Calculated properties

1. GaLiS2 (Amm2): DFT (r2SCAN) cell volume 636.2 Å³, number of formula units Z 8, volume per atom 19.88 Å³